Simulation summary

Ge₄Si [C2/m, No. 12] was studied in PBE, where its cell volume equals 463.2 Å³ and its number of atoms in the cell equals 20.
InAlBP₃ [Cm, No. 8] was studied in r2SCAN, where its cell volume equals 223.4 Å³ and its number of formula units Z equals 2.
CaAgCuSi₂ [I4̄m2, No. 119] was studied in r2SCAN, where its unit-cell volume (Z = 2) equals 175.8 Å³.
Ba₃ScP₃ [Pnma, No. 62] was studied in r²SCAN+rVV10, where its unit cell volume (Z = 4) equals 883.1 Å³.
Within r2SCAN, BaNiH₃ [Pm3̄m, No. 221] is found to have a conventional cell volume (Z = 1) of 56.35 Å³.
Within r2SCAN, ZrVGe₂ [P3̄m1, No. 164] is found to have a volume of the conventional unit cell (4 atoms) of 75.00 Å³.
Within r2SCAN, CaZrN₂ [C2/c, No. 15] is found to have a unit cell volume (32 atoms) of 422.4 Å³ and a volume per atom of 13.20 Å³.
Within PBE, DyFe₄Bi₁₂ [Immm, No. 71] is found to have a volume of the unit cell of 903.4 Å³ and a number of atoms in the cell of 34.